DFT results

Compound, Symmetry, Case, Method, Result, lab value
CuF2, Pbca, -, r2SCAN meta-GGA, calculated VBM–CBM gap 1.68 eV, -
CaCO3, P-1, NM calculation, r2SCAN+rVV10, formation energy -2.47 eV/atom, "CaCO3 (phase not stated): formation enthalpy = -1207.1 kJ/mol (298 K, polymorph not named, listed separately from calcite)"
β-BeO, -, -, r2SCAN meta-GGA, calculated Eg^dir 7.970 eV, "BeO (P63mc): band gap = 10.5 eV (300 K, average over anisotropy)"
CdP2O6, P-31m, -, PET-OMat-S (machine-learned potential), lowest zone-center optical phonon frequency (negative if imaginary) 130.6 1/cm; isotropic average of the lattice thermal conductivity tensor at 300 K 14.07 W m⁻¹ K⁻¹; lattice thermal conductivity perpendicular to the c axis at 300 K 18.45 W m⁻¹ K⁻¹; c-axis component of the lattice thermal conductivity tensor at 300 K 5.320 W m⁻¹ K⁻¹; Tr(κL)/3 at 300 K with zero isotopic mass variance 14.25 W m⁻¹ K⁻¹, -